C49 Si2Zr; PBE; unit cell volume: 201.6 Å³; number of atoms in the cell: 12
Rh5Ni [P4/mmm]; PET-OMat-S (machine-learned potential); conventional cell volume (Z = 1): 81.18 Å³
Rb2Tl2Br5 [Ima2]; r2SCAN+rVV10; unit cell volume: 1464 Å³; number of atoms in the cell: 36; volume per atom: 40.66 Å³
In7P6Sb [R3m]; HSE06; volume of the conventional unit cell (hexagonal axes, 42 atoms): 1130 Å³